We ran r²SCAN on Y4RhSb (C2/c) and found that its D(EF) with spin-orbit interaction is 0.50 per eV per atom.
When Ge0.2Te0.21Se0.59 glass is calculated with r²SCAN+rVV10 (remark: a learned potential made the glass), the dens. is 4.59 g/cc.
We ran r²SCAN on SrAu4In4 (P42/nmc) and found that its unscreened plasma energy of the conduction electrons is 4.88 eV, its minimum principal-axis bare plasma energy ħω_p,min is 4.16 eV, its lowest plasmon energy is 10.15 eV, its localized surface plasmon resonance quality factor −ε1/ε2 at 633 nm is 0.73, its solar absorptance αs (opaque) is 27 % and its daylight transmission at 10 nm thickness is 24 %.
We ran r²SCAN on Bi2Ge2O7 (P21/c, monoclinic) and found that its calculated Eg^dir is 3.23 eV.
We ran r²SCAN with HSE06 band edges on a-Al2O3 covered by LuTi (remark: a learned potential made the glass; doubtful) and found that its p-type Schottky barrier height is 5.064 eV.
When W4Ni4BeB3 (Pm, monoclinic) is calculated with r²SCAN, the magnetization M is 0.0 Bohr magnetons per atom.
We ran r²SCAN+rVV10 on AuScS2 (P63/mmc, hexagonal) and found that its mass per unit volume is 5.68 g/cc and its energy of cohesion is 4.91 eV per atom.
When C11H14N2O7S (P21, monoclinic) is calculated with r²SCAN+rVV10, the formation enthalpy is -0.4 eV per atom.
When C20H14SSe (P-1, triclinic) is calculated with r²SCAN+rVV10, the energy above the convex hull is 175 meV atom⁻¹, the energy of cohesion is 5.30 eV per atom and the mass per unit volume is 1.65 g/cc.
We ran r²SCAN+U on Cs3Tl2NpCl9 (P-3m1) and found that its energy above the convex hull is 49 meV atom⁻¹ and its mass per unit volume is 3.81 g/cc.
When Rb3K4AgBr8 (C2/m, monoclinic) is calculated with r²SCAN+rVV10, the hole effective mass along the c axis is 4.7 mₑ and the mh* (∥ b) is 12 mₑ.
We ran r²SCAN+rVV10 on C18H20Li2O12 (P-1, triclinic) and found that its energy above the convex hull is 157 meV atom⁻¹, its energy of cohesion is 4.93 eV per atom and its mass per unit volume is 1.60 g/cc.